{"formula": "Ir-Rh-Pt compound IrRh2Pt12", "sg": "I4/m, no. 87", "xc": "GGA-PBEsol", "volume of the unit cell (Z = 2) [Å³]": 442.4}
{"formula": "Zr3PtSi4 (zirconium platinum silicide)", "sg": "Pm, no. 6", "xc": "GGA-PBE", "volume of the unit cell [Å³]": 140.1, "number of atoms in the cell": 8, "volume per atom [Å³]": 17.51}
{"formula": "OsCs2O4Cl2", "sg": "C2, no. 5", "xc": "r2SCAN+rVV10", "unit cell volume (Z = 2) [Å³]": 481.7}
{"formula": "InCdVBr6 (indium cadmium vanadium bromide)", "sg": "P312, no. 149", "xc": "HISS", "unit cell volume (9 atoms) [Å³]": 260.9, "volume per atom [Å³]": 28.99}
{"formula": "Ti-Mo-Al compound Ti5Mo4Al", "sg": "P4/mmm, no. 123", "xc": "r²SCAN", "cell volume V [Å³]": 158.8, "number of formula units Z": 1}
{"formula": "MgLaCu2P2 (magnesium lanthanum copper phosphide)", "sg": "P-3m1, no. 164", "xc": "N12", "remark": "doubtful: it relaxed to a cell whose proportions differ from the given one's by over 8%", "conventional cell volume [Å³]": 97.07, "number of formula units Z": 1, "volume per atom [Å³]": 16.18}
{"formula": "Ca2ZnO3 (calcium zinc oxide)", "sg": "P-3m1, no. 164", "xc": "r²SCAN", "conventional cell volume [Å³]": 74.13, "number of formula units Z": 1, "volume per atom [Å³]": 12.35}
{"formula": "LaCd2SnGe (lanthanum cadmium tin germanide)", "sg": "I4mm, no. 107", "xc": "AM05", "unit cell volume (Z = 2) [Å³]": 242.4}
{"formula": "Co3RhAs4", "sg": "Pm", "xc": "r2SCAN+rVV10", "conventional cell volume (Z = 1) [Å³]": 109.1}
{"formula": "La-Ir-Al compound La2Ir2Al", "sg": "C2/c, no. 15", "xc": "r²SCAN", "cell volume [Å³]": 447.4, "number of formula units Z": 4, "volume per atom [Å³]": 22.37}
{"formula": "Cd4Zn2Se3STe2", "sg": "C2", "xc": "GGA-PBEsol", "volume of the conventional unit cell (Z = 2) [Å³]": 654.7, "volume per atom [Å³]": 27.28}
{"formula": "Ag5TeSe6", "sg": "C2/m", "xc": "r²SCAN", "volume of the conventional unit cell (Z = 2) [Å³]": 523.7, "volume per atom [Å³]": 21.82}
{"formula": "CoPSe", "sg": "P213, no. 198", "xc": "PET-OMat-S (machine-learned potential)", "unit cell volume (Z = 4) [Å³]": 175.0}
{"formula": "trirutile-type Li2GeF6", "xc": "r²SCAN", "cell volume V (18 atoms) [Å³]": 182.7}
{"formula": "HfSn3S8 (hafnium tin sulfide)", "sg": "C2/m, no. 12", "xc": "r2SCAN+D3(BJ)", "unit cell volume [Å³]": 549.7, "number of atoms in the cell": 24}
{"formula": "GaV2C MAX phase", "xc": "HSE", "unit cell volume [Å³]": 92.70, "number of atoms in the cell": 8}
{"formula": "Co-Cu-Al compound Co2CuAl3", "sg": "P4/mmm, no. 123", "xc": "GGA-PBEsol", "unit cell volume [Å³]": 70.63, "number of formula units Z": 1}
{"formula": "Nb2CSb MAX phase", "xc": "HSE", "cell volume V [Å³]": 125.2, "number of formula units Z": 2}
{"formula": "CaCuCrSe3 (calcium copper chromium selenide)", "sg": "P21/m, no. 11", "xc": "r²SCAN", "unit cell volume (12 atoms) [Å³]": 245.9}
{"formula": "Na2(N3)(OCN)", "sg": "R3m", "xc": "r²SCAN", "unit cell volume (hexagonal axes, Z = 3) [Å³]": 338.9}
{"formula": "Hf-Zn compound HfZn", "sg": "P4/nmm, no. 129", "xc": "HISS", "unit cell volume (Z = 2) [Å³]": 73.82}
{"formula": "ordered Ga0.2Al0.8As0.8Sb0.2", "sg": "Imm2, no. 44", "xc": "GFN1-xTB (tight binding)", "unit-cell volume (20 atoms) [Å³]": 458.4}
{"formula": "Pt3SiGe", "sg": "Cmcm, no. 63", "xc": "GGA-PBE", "cell volume (Z = 4) [Å³]": 320.9}
{"formula": "HgHfO3 (mercury hafnium oxide)", "sg": "R-3c, no. 167", "xc": "r²SCAN", "unit cell volume (hexagonal axes) [Å³]": 391.2, "number of atoms in the cell": 30}